With r²SCAN, we obtain for Ra₂BiCmO₆ (No. 12) a V_zz at the Ra nucleus of -3.24 ×10²¹ V/m², an EFG asymmetry parameter η at the Ra site of 0.65, a V_zz at the Bi nucleus of 0.34 ×10²¹ V/m², an EFG asymmetry parameter η at the Bi site of 0.61, a size of the Bi NMR quadrupolar coupling C_Q of 3.45 MHz and a highest Bi NQR frequency of 0.557 MHz. Calculations on IrAlSi (Pmn21) with r²SCAN yield a R at λ = 450 nm of 41 %, a R at λ = 550 nm of 43 %, a R at λ = 633 nm of 39 % and a R at λ = 650 nm of 40 %.